{"compound": "AlGaPBi", "space_group": "Cc", "method": "DFT-PBEsol", "unit-cell volume (16 atoms) [Å³]": 404.1}
{"compound": "TiMo3S7Se", "space_group": "P3m1", "method": "GFN1-xTB (tight binding)", "remark": "doubtful: it relaxed to a cell whose proportions differ from the given one's by over 8%", "unit-cell volume [Å³]": 216.7, "number of atoms in the cell": 12}
{"compound": "ReRhP2", "space_group": "C2/m", "method": "r²SCAN+rVV10", "unit-cell volume (16 atoms) [Å³]": 240.2}
{"compound": "YbPb", "space_group": "P4/mmm", "method": "DFT-r2SCAN", "remark": "doubtful", "unit-cell volume (Z = 1) [Å³]": 56.64, "volume per atom [Å³]": 28.32}